At the PET-OMat-S (machine-learned potential) level, Rh4AuPb3 (space group P4/mmm, No. 123) shows a volume of the conventional unit cell (8 atoms) of 146.5 Å³.

At the DFT-PBEsol level, HfFeIr2Co2Al2 (space group P-4m2, No. 115) shows a volume of the conventional unit cell (Z = 1) of 107.6 Å³ and a volume per atom of 13.45 Å³.

At the DFT-r2SCAN level, ThTiN2 (space group Pnma, No. 62) shows a conventional cell volume (Z = 4) of 213.6 Å³ and a volume per atom of 13.35 Å³.

According to DFT-PBEsol, Sc4NbV3Si4 (space group I-42m, No. 121) has a volume of the conventional unit cell of 398.5 Å³ and a number of formula units Z of 2.

At the DFT-r2SCAN level, LaRh2Al3 (space group Cmcm, No. 63) shows a unit-cell volume of 441.4 Å³, a number of atoms in the cell of 24 and a volume per atom of 18.39 Å³.

At the DFT-r2SCAN level, Ti5Rh4Cd7 (space group P4/mmm, No. 123) shows a unit cell volume (Z = 1) of 283.7 Å³ and a volume per atom of 17.73 Å³.

At the r2SCANh level, Pb2YF7 (space group C2/c, No. 15) shows a unit cell volume of 564.0 Å³ and a number of atoms in the cell of 40.

At the PET-OMAD-S (machine-learned potential) level, AuInSn (space group Amm2, No. 38) shows a unit-cell volume (Z = 8) of 575.9 Å³.

According to DFT-r2SCAN, NiCo7Sn11Sb2Te11 (space group P-1, No. 2) has a cell volume V (64 atoms) of 1535 Å³ and a volume per atom of 23.98 Å³.

At the DFT (LDA) level, Ba3BiO (space group Pm-3m) shows a unit cell volume of 151.8 Å³ and a number of atoms in the cell of 5.

According to r2SCAN+rVV10, RbMnO2 (space group P21/m, No. 11) has a conventional cell volume of 121.6 Å³ and a number of atoms in the cell of 8.

According to DFT-r2SCAN, Y2Th5O13 (space group R3m, No. 160) has a conventional cell volume (hexagonal axes) of 895.8 Å³ and a number of formula units Z of 3.

At the PBE+U level, Eu2Rh4Pt3In16 (space group Cmmm, No. 65) shows a unit cell volume of 1132 Å³ and a number of atoms in the cell of 50.

At the DFT-PBEsol level, K2TiCl6 (space group P21/c) shows a volume of the conventional unit cell (Z = 2) of 466.3 Å³ and a volume per atom of 25.90 Å³.

At the DFT-HSE06 level, chalcopyrite CuGaSe2 (space group I-42d, No. 122) shows a conventional cell volume (Z = 4) of 354.6 Å³.

According to r2SCAN+rVV10, KCuInCl6 (space group C2) has a cell volume of 481.7 Å³, a number of formula units Z of 2 and a volume per atom of 26.76 Å³.